Calculated properties

BaGeSiS4 (P21/m), N on S's site, site 4f at 0.29 0.5 0.59 | HSE06 | trap level Et − Ev (−/+) 1.17 eV | trap depth Ec − Et (−/+) 2.23 eV
monoclinic HfO2 (P21/c), fluorine–scandium complex (FO–ScHf) | HSE06 (remark: at or just beyond a band edge in HSE06) | trap level Et − Ev (2−/−) 5.83 eV | trap depth Ec − Et (2−/−) -0.14 eV
scheelite-type CaMoO4 (I41/a), Tb on Ca's site | HSE06 (remark: further charges may be stable; 4f levels left out) | trap level Et − Ev (0/+) 4.39 eV | trap depth Ec − Et (0/+) 0.67 eV
Bi6TeO12 (R-3), lead incorporated on the bismuth sublattice (PbBi) | HSE06 | trap level Et − Ev (−/+) 1.05 eV | trap depth Ec − Et (−/+) 2.47 eV
α-quartz SiO2, carbon–potassium complex (C_Si–K_i) | HSE06 (remark: the host may rearrange around C_Si–K_i(-1)) | trap level Et − Ev (−/0) 5.84 eV | trap depth Ec − Et (−/0) 1.95 eV
Er2MgSe4 (Fd-3m), zirconium incorporated on the erbium sublattice (ZrEr) | HSE06 (remark: further charges may be stable; 4f levels left out) | trap level Et − Ev (0/+) 1.87 eV | trap depth Ec − Et (0/+) 0.31 eV
MgCd4S5 (R3m), fluorine incorporated on the sulfur sublattice (FS), site 3a at 0 0 0.35 | HSE06 (remark: further charges may be stable) | trap level Et − Ev (−/+) 2.31 eV | trap depth Ec − Et (−/+) 0.08 eV
amorphous MgAl2O4, interstitial C, mean over sites | HSE06 (remark: this method failed its lab check; a learned potential made the glass) | trap level Et − Ev (2+/3+) 0.81 eV | trap depth Ec − Et (2+/3+) 4.36 eV | trap level Et − Ev (+/2+) 3.52 eV | trap depth Ec − Et (+/2+) 1.65 eV | trap level Et − Ev (0/+) 3.09 eV | trap depth Ec − Et (0/+) 2.09 eV
LiNb6Cl19 (Pmma), missing chlorine atom (VCl), site 2f at 0.25 0.5 0.58 | r2SCAN+rVV10 with HSE06 band edges (remark: further charges may be stable) | trap level Et − Ev (0/+) 0.95 eV | trap depth Ec − Et (0/+) 0.73 eV
PtSiSb (Pbca), missing antimony atom (VSb) | r2SCAN with HSE06 band edges | trap level Et − Ev (0/+) 0.23 eV | trap depth Ec − Et (0/+) 0.16 eV
BiCoSe (P213), fluorine incorporated on the selenium sublattice (FSe) | r2SCAN with HSE06 band edges | trap level Et − Ev (0/+) 0.79 eV | trap depth Ec − Et (0/+) 0.04 eV
CoGeTe (Pbca), missing cobalt atom (VCo) | r2SCAN with HSE06 band edges | trap level Et − Ev (0/+) 0.31 eV | trap depth Ec − Et (0/+) 0.49 eV
BeZnSn2As4 (I-4), carbon incorporated on the arsenic sublattice (CAs) | r2SCAN with HSE06 band edges | trap level Et − Ev (−/0) 0.03 eV | trap depth Ec − Et (−/0) 1.12 eV
Ba2BiInS5 (Cmc21), nitrogen incorporated on the sulfur sublattice (NS), site 4a at 0 0.04 0.63 | HSE06 | trap level Et − Ev (0/+) 0.34 eV | trap depth Ec − Et (0/+) 1.94 eV | trap level Et − Ev (−/0) 0.50 eV | trap depth Ec − Et (−/0) 1.77 eV
RbNbO3 (P4mm), hydrogen interstitial (H_i) | DD-RSH-CAM (remark: further charges may be stable) | trap level Et − Ev (−/+) 4.36 eV | trap depth Ec − Et (−/+) 0.25 eV
MgCrO4 (Cmcm), O vacancy, site 8f at 0 0.25 0.04 | r2SCAN with HSE06 band edges (remark: further charges may be stable) | trap level Et − Ev (+/2+) 1.71 eV | trap depth Ec − Et (+/2+) 2.08 eV | trap level Et − Ev (0/+) 2.78 eV | trap depth Ec − Et (0/+) 1.00 eV